First-principles data

We ran r2SCAN on HfPN3 (space group C2/c) and found that its lattice vibrational entropy at 50 K is 5.0 J/(mol K), its lattice vibrational entropy at 100 K is 17.5 J/(mol K), its lattice vibrational entropy at 200 K is 45.5 J/(mol K), its lattice vibrational entropy at 298 K is 72.5 J/(mol K), its lattice vibrational entropy at 600 K is 138.5 J/(mol K) and its lattice vibrational entropy at 1000 K is 196.0 J/(mol K).
When body-centered cubic V is calculated with r2SCAN, the lattice vibrational entropy at 50 K is 2.4 J/(mol K), the lattice vibrational entropy at 100 K is 9.1 J/(mol K), the lattice vibrational entropy at 200 K is 22.0 J/(mol K), the lattice vibrational entropy at 298 K is 31.0 J/(mol K), the lattice vibrational entropy at 600 K is 47.8 J/(mol K) and the lattice vibrational entropy at 1000 K is 60.4 J/(mol K). Measurements on it find a standard entropy of 7.05 cal/(mol K) (bcc, 298 K).